| formula | symmetry | system | method | remark | result | lab value |
|---|---|---|---|---|---|---|
| Ga4TeSeS2 | Cm, #8 | biaxially strained by +2% in the (100) plane | DFT (LDA) | - | atomic volume 24.5 A^3/atom | - |
| Ca2Ru3Ir2B4 | Fmmm | - | r2SCAN+DMFT at 600 K with a fixed double counting | - | spectral weight on magnetic ions normalised to the total at the poorer edge of the DMFT energy gap, assigned 0 if there is no gap or a broad band sets it 0.00 % | - |
| Hg8ZrTi7O24 | R3 | - | r2SCANh | - | magnetization M 0.00 μB per atom | - |
| forsterite (Mg2SiO4) | - | - | r2SCAN+rVV10 | - | calculated energy gap 5.64 eV | optical gap 7.5 eV (forsterite, single crystal, onset of absorption, possibly excitonic, band gap may be higher, optical transmission) |
| Ba3Ca3As4P2 | P-62m, #189 | at T = 300 K | r2SCAN+rVV10 | - | median mean free path of heat-carrying phonons 27 nm; thermal-conductivity-weighted median phonon group velocity 2.2 km/s; τ_median of heat-conducting phonons 11 ps | - |
| Sc2TiNbCN3 | P6_3mc, #186 | - | DFT-PBEsol | - | atomic volume 10.5 A^3/atom | - |
| β-FeSi2(110)/wurtz-stannite Cu2MgSiS4(010) heterojunction | - | - | r2SCAN+rVV10 with HSE06 band edges | - | VBO (FeSi2 relative to Cu2MgSiS4) 1.41 eV; CBO (FeSi2 relative to Cu2MgSiS4) -0.07 eV | - |
| PtNiGe | P4/nmm, #129 | - | DFT-PBEsol | - | formation enthalpy -0.42 eV/atom | - |
| KAuAmSe3 | Cmcm | - | r2SCAN+rVV10 | - | calculated SOC-corrected band gap 0.00 eV | - |
| Ba2Sr2Bi2O | I4/mmm, #139 | - | r2SCAN+rVV10 | - | formation energy relative to the convex hull 0.0 meV per atom; cohesive energy per atom 4.11 eV/atom; density 6.22 g/cm3; E_form (SOC) -1.767 eV/atom | - |
| Zr4Al3C6 | P6_3/mmc, #194 | neutral Al vacancy defect (Vac_Al), 4f position, fractional coordinates 1/3, 2/3, 0.69, aluminum-rich environment | DFT-r2SCAN | - | unrelaxed defect formation energy 5.56 eV; change in total magnetic moment 0.0 Bohr magnetons | - |
| Zr4CuSb7 | P4bm, #100 | - | DFT-r2SCAN | - | formation enthalpy -0.62 eV/atom | - |
| Zr7O11N2 | P1, #1 | - | DFT-r2SCAN | signs depend on the cell's orientation | lattice contribution to the linear electro-optic coefficient r33 -1.34 pm/V; lattice contribution to the linear electro-optic coefficient r23 1.51 pm/V; lattice contribution to the linear electro-optic coefficient r13 1.47 pm/V; lattice contribution to the linear electro-optic coefficient r51 1.05 pm/V; lattice contribution to the linear electro-optic coefficient r11 -1.02 pm/V; lattice contribution to the linear electro-optic coefficient r42 0.50 pm/V | - |
| Ca2Rh4Sn3Ge | P-4m2, #115 | - | DFT-r2SCAN | - | Rh–Ge nearest-neighbor distance 2.56 Å; Rh–Sn nearest-neighbor distance 2.56 Å; Ca–Sn nearest-neighbor distance 3.36 Å | - |
| Ca2ZnSb2 | Ibam | - | r2SCAN+rVV10 | may be too low, without LO-TO splitting | highest lattice vibrational frequency 222 cm⁻¹ | - |
| HfPtCuZn | F-43m, #216 | constrained to the TaPtCuZn lattice | PET-OMAD-S (machine-learned potential) | - | lowest ω_opt(Γ) (< 0 if imaginary) 113.0 cm⁻¹ | - |
| Ca2IrB10 | Pbam | - | DFT-r2SCAN | - | N(E_F) with SOC 0.17 per eV per atom; spin-orbit-corrected cohesive energy E_coh 6.05 eV/atom | - |
| tetragonal Pd4Se(110) with a fcc Ag(111) overlayer | - | - | r2SCAN+rVV10 | - | W_sep 2.60 J/m^2; minimum interfacial distance 2.59 Å; ΔΦ (Ag relative to Pd4Se) -0.140 eV | - |
| Ta2Te3 | C2/m, #12 | Te 3d core electrons, reference: NiTe2, in space group 164 | DFT-r2SCAN | - | binding energy with respect to E_F 572.38 eV; ΔBE -0.24 eV; initial-state shift -0.78 eV; final-state contribution to the core-level shift 0.55 eV | - |
| YCo2Sb2 | I4/mmm, #139 | - | DFT-r2SCAN | - | R(450 nm) 43 %; R(550 nm) 46 %; R(633 nm) 45 %; R(650 nm) 45 % | - |
| C49 ZrSi2(021) on a cubic KMgF3(110) substrate, coincidence cell 2 | - | - | r2SCAN+rVV10 with HSE06 band edges | this method failed a lab check: a barrier's change between two metals on one substrate | n-type Schottky barrier 2.79 eV; p-type Schottky barrier 7.00 eV | - |
| Cs3TlCu2Br8 | P-3m1 | - | r2SCAN+rVV10 | - | formation energy relative to the convex hull 41 meV per atom; cohesive energy per atom 2.96 eV/atom; density 4.58 g/cm3; E_form (SOC) -1.178 eV/atom | - |
| Sr2Cu2GaAlO7 | Ima2, #46 | - | r2SCAN+U | - | highest spin moment in any atom-centred sphere 0.62 Bohr magnetons; mean spin-splitting energy over the uppermost 1 eV of the occupied bands 0.017 eV; splitting between spin-up and spin-down bands averaged over the bottom 1 eV of empty states 0.012 eV; E(best non-AM order) − E(best AM order) 0.0 meV per magnetic atom | - |
| BaMg2Sb2 | P-3m1, #164 | - | r2SCAN+rVV10 | - | B/G ratio 1.46; compressional wave velocity 4.20 km/s; S-wave velocity V_S 2.51 km/s; average sound speed v_avg 2.78 km/s; Debye temperature θ_D 260 K; minimal lattice thermal conductivity (k_min) 0.51 W/mK | - |
| KCuZrS3 | Cmcm, #63 | - | r2SCAN with HSE06 band edges | only lower bounds | p-type doping limit above the VBM -0.55 eV; n-type pinning energy below the conduction band minimum -0.14 eV | - |
| BaMg2P2 | Fddd, #70 | - | DFT-r2SCAN | without LO-TO splitting | ω_max(Γ) 378 cm⁻¹ | - |
| V6MnCo | Cmmm, #65 | - | DFT-PBEsol | - | DOS within ~0.4 eV of E_F 0.872 states/eV per atom | - |
| CaB2C2 | P4/mbm, #127 | - | r2SCAN+rVV10 | - | bulk modulus 144 GPa | - |
| Au2Sb | Cmcm, #63 | - | DFT-r2SCAN | - | shear elastic modulus 16.8 GPa; Young modulus 47.9 GPa; Poisson ratio 0.42; density 13.7 g/cm3; bulk modulus B 102 GPa; elastic anisotropy index Aᵁ 3.2 | - |
| AlInGa2N2As2 | Pm, #6 | biaxially strained by +3% in the (001) plane | PET-OMat-S (machine-learned potential) | - | lowest ω_opt(Γ) (< 0 if imaginary) 77.75 cm⁻¹ | - |
| AcAgTeSe | R-3m, #166 | - | r2SCAN+rVV10 | - | Ag 4d PDOS per atom integrated over occupied states 9.9; centroid of the occupied Ag 4d PDOS (E_VBM = 0) -3.62 eV; Ac 6d PDOS per atom integrated over occupied states 1.9; Ac 5f PDOS per atom integrated over occupied states 0.5; centroid of the occupied Ac 5f PDOS (E_VBM = 0) -2.51 eV; Te 5s PDOS per atom integrated over occupied states 1.7 | - |
| Sr5Se4Te | Immm, #71 | constrained to the Ba5Se4Te lattice | PET-OMat-S+D3(BJ) (machine-learned potential) | - | lowest ω_opt(Γ) (< 0 if imaginary) 43.25 cm⁻¹ | - |